First-principles data

When Ca3Zn (P-6m2) is calculated with PBEsol, the heat of formation is 0.00 eV/atom.

When orthorhombic La2Rh4Ga3Al (C222, orthorhombic) is calculated with MGGAC, the electronic density of states near the Fermi level (within about 0.4 eV) is 0.537 states/eV per atom.

We ran PET-OMAD-S (machine-learned potential) on monoclinic Pb4Sn2SeSTe4 (C2, monoclinic) and found that its volume is 30.5 A^3/atom.

We ran MACE-MPA-0 (machine-learned potential) on tetragonal CaSiN2 (I-42d, tetragonal) and found that its heat of formation is -1.28 eV/atom.

When substitutional Li on the Cd site in tetragonal CdZnSe2 (P-4m2, tetragonal) (in the growth that favours it most) is calculated with r2SCAN+rVV10 with HSE06 band edges, the defect formation energy ΔHD,q (q = +1, EF = EV) is 1.29 eV, the defect formation energy ΔHD,q (q = 0, EF = EV) is 0.98 eV and the defect formation energy ΔHD,q (q = -1, EF = EV) is 1.06 eV.

When YB2C2 (I4/mcm) is calculated with r2SCAN, the shortest B–C distance is 1.51 angstrom and the shortest Y–C distance is 2.69 angstrom.

We ran r2SCAN on orthorhombic Ta4VFe3 (Pmmm, orthorhombic) and found that its EFG Vzz (V) is -2.52 ×10²¹ V/m², its electric field gradient asymmetry η at the vanadium nucleus is 0.21, its abs(CQ) for V is 3.17 MHz and its highest V NQR frequency is 0.677 MHz.

When Cu7PS6 (P213) is calculated with r2SCAN, the CB to CB+1 separation ΔE at the CBM k-point is 0.75 eV, the minimum VB1–VB2 splitting over states near the VBM is 0.00 eV, the hole effective mass in the lightest direction is 5.14 mₑ, the effective hole mass mh* along the direction of largest mass is 5.14 mₑ, the magnitude of the exchange splitting of the valence band edge is 0.00 eV and the vertical energy spacing from the valence band edge to the next band below is 0.02 eV.

When tetragonal Ni6InAs (P4/mmm, tetragonal) is calculated with r2SCAN, the mean interband ε″ (800–2500 nm) is 64.

We ran r2SCAN+rVV10 with HSE06 band edges on substitutional O on the P site in tetragonal K2Mg2AsP (P4mm, tetragonal) and found that its 0–0 transition energy for hole capture starting from charge state 0 is 1.67 eV, its structural relaxation energy after a defect of charge 0 captures a hole is 0.29 eV, its mean phonon energy Eph for capture of a hole by the 0 charge state is 36 meV, its S (Huang–Rhys, lower bound) for h⁺ capture at q = 0 is 8.2, its classical barrier height Eb for nonradiative h⁺ capture at q = 0 is 1.60 eV and its emission peak energy for radiative hole capture in charge state 0 is 1.37 eV.

When tetragonal ZrRhPd2 (P4/mmm, tetragonal) is calculated with r2SCAN, the ⟨q_Bader⟩(Zr) is 1.78 e, the ⟨q_Bader⟩(Rh) is -0.63 e and the ⟨q_Bader⟩(Pd) is -0.57 e.

When cubic Cs2SeCl6 (Fm-3m, cubic) is calculated with r2SCAN+rVV10, the heat of formation is -1.45 eV/atom.

When orthorhombic Cs3WH7 (Fmm2, orthorhombic) is calculated with r2SCAN shifted to the HSE06 gap, the calculated offset of the absorption onset above the band gap is 0.23 eV, the direct absorption edge (α = 10 μm⁻¹) is 4.15 eV, the direct optical absorption coefficient α at λ = 589 nm is 0.00 per μm and the ideal solar cell efficiency for a 0.5 μm thick absorber with direct absorption only is 4.1 %.

We ran r2SCAN on orthorhombic Ho3InS6 (Pnnm, orthorhombic) (remark: 4f levels left out) and found that its calculated bandgap energy is 1.34 eV.

We ran r2SCAN on orthorhombic La2RuRh4B4 (Fmmm, orthorhombic) and found that its Rh 4d PDOS per atom integrated over occupied states is 8.1, its DOS-weighted average of E − EF over occupied Rh 4d states is -3.44 eV, its B 2p PDOS per atom integrated over occupied states is 2.3 and its DOS-weighted average of E − EF over occupied B 2p states is -3.87 eV.

We ran r2SCAN+SOC on tetragonal Ba5Bi2OSe (P4/mmm, tetragonal) (remark: The undoped crystal's own electrons and holes change the coefficient by 10 μV/K or more up to 10¹⁸ per cm³ at 600 K and up to 10¹⁹ at 900 K, and the second set's often at heavier doping and lower temperature too. Those values hang on the gap, and on giving electrons and holes the same relaxation time. r2SCAN usually makes a gap too narrow. HSE06 gives these bands a gap of 0.44 eV) and found that its Seebeck tensor component Saa at 300 K without doping is 139 uV/K, its Seebeck tensor component Saa at 600 K without doping is 95 uV/K, its Seebeck tensor component Saa at 900 K without doping is 71 uV/K, its thermopower S (undoped, c direction, 300 K) is -286 uV/K, its thermopower S (undoped, c direction, 600 K) is -255 uV/K and its thermopower S (undoped, c direction, 900 K) is -192 uV/K.